Task: estimate the r²SCAN result for TiIr3Al2(103) surface [No. 123].
Answer: work function 4.87 eV

Q: What does HSE06 give for NbSi3CGe3 [No. 160]?
A: The density of states within about 0.2 eV of the Fermi energy is 0.301 states/eV per atom.

Q: What does r2SCAN+rVV10 give for KLuBeSe3 [No. 63]?
A: The ΔE_hull is 39 meV per atom, the cohesive energy per atom is 4.52 eV/atom and the ρ_calc is 5.13 g/cm3.

Q: What does a model fitted to full electron-phonon transport (PBEsol, on bands fitted to HSE06's) give for K2Ge2O3 [No. 166] (carriers: both)?
A: The maximum p-type power factor (direction-averaged, from a model fitted to full matrix elements) is 2.8 μW/(cm K²).

Q: What does SevenNet-0 (machine-learned potential) give for TiTaCo2Ge2 [P4mm] (remark: doubtful: it relaxed to a cell whose proportions differ from the given one's by over 8%)?
A: The lowest optical-branch frequency at the BZ center (negative for an imaginary mode) is 81.29 cm⁻¹.

Task: estimate the GGA-PBEsol result for Hf4CrC2N3 [I4mm] (remark: not the ground state).
Answer: magnetic moment per atom 0.21 Bohr magnetons per atom

Task: estimate the r2SCAN with spin–orbit coupling result for electrons as charge carriers in AgInGeSe4 [No. 82].
Answer: maximum power factor divided by relaxation time at 900 K with a Seebeck coefficient magnitude of at least 100 μV/K 7.4 ×10¹⁰ W/(m K² s)

Q: What does RPBE give for 3R-copper gallium oxide?
A: The ΔHf is -1.17 eV/atom.

Task: estimate the HSE06 result for Ag2C2N2SeS [No. 6] (remark: doubtful: it includes the strain energy of another functional's geometry).
Answer: ΔHf 0.25 eV/atom

Q: What does r²SCAN give for YZrB4 [No. 191]?
A: The ρ_calc is 5.55 g/cm3, the energy relative to competing phases is -6 meV per atom, the cohesive energy per atom is 6.61 eV/atom and the total density of states (TDOS) at EF is 0.23 per eV per atom.

Task: estimate the r²SCAN result for BaLaZnNbO6 [P1] (remark: signs depend on the cell's orientation).
Answer: piezoelectric constant e21 0.09 C m⁻², piezoelectric constant e22 1.44 C m⁻², piezoelectric constant e23 0.45 C m⁻², piezoelectric constant e24 -0.18 C m⁻², piezoelectric constant e25 0.01 C m⁻² and piezoelectric constant e26 -0.07 C m⁻²

Q: What does r²SCAN give for Ni4Se3S [No. 31]?
A: The g(EF) is 0.68 per eV per atom.